| crystal | symmetry | theory | result |
|---|---|---|---|
| GeSnY | No. 63 | r2SCAN | unit cell volume 286.4 Å³; number of formula units Z 4 |
| lithium metaplumbate (Li2PbO3) | No. 15 | r2SCAN | cell volume V (Z = 4) 256.2 Å³ |
| BaO15Rb4V5 | No. 12 | PBE+U | cell volume (50 atoms) 688.5 Å³ |
| BiSb3Se4Te2 | No. 8 | r2SCAN+D3(BJ) | volume of the unit cell (20 atoms) 590.2 Å³; volume per atom 29.51 Å³ |
| Mo6Ni16Si7 | No. 225 | r2SCAN | unit cell volume 1346 Å³; number of formula units Z 4 |
| K2SeSnTe3Zn | No. 8 | vdW-DF2 | volume of the conventional unit cell 618.1 Å³; number of formula units Z 2; volume per atom 38.63 Å³ |
| AgAuCuTe4V | No. 16 | PBEsol | unit cell volume 223.5 Å³; number of formula units Z 1 |
| Fe3GaPb2 | No. 191 | BEEF-vdW | unit cell volume (Z = 1) 113.8 Å³ |